Computed values

crystal & symmetry & method & result \\
\hline
RbY(SeO$_{3}$)$_{2}$ & No. 62 & r2SCAN+rVV10 & volume of the conventional unit cell 670.0 Å³; number of atoms in the cell 40 \\
Nb$_{2}$Ir$_{2}$GaBi & No. 122 & DFT (r2SCAN) & cell volume V (24 atoms) 469.2 Å³ \\
SnTe & Pnma & DFT (r2SCAN) & unit-cell volume 269.5 Å³; number of atoms in the cell 8; volume per atom 33.69 Å³ \\
W2S5O & C2/m & DFT (r2SCAN) & conventional cell volume (16 atoms) 432.6 Å³ \\
Bi$_{2}$CdSe$_{4}$ & No. 227 & r2SCAN+rVV10 & cell volume V 1683 Å³; number of atoms in the cell 56; volume per atom 30.06 Å³ \\
Ca$_{2}$Pd$_{2}$Al & No. 43 & PET-OMat-S (machine-learned potential) & unit cell volume 894.8 Å³; number of formula units Z 8 \\
calcite-type InBO$_{3}$ & - & DFT (r2SCAN) & unit-cell volume (hexagonal axes) 314.7 Å³; number of formula units Z 6 \\
NiAs-type CoSe & No. 194 & r2SCAN+rVV10 & conventional cell volume (4 atoms) 61.68 Å³ \\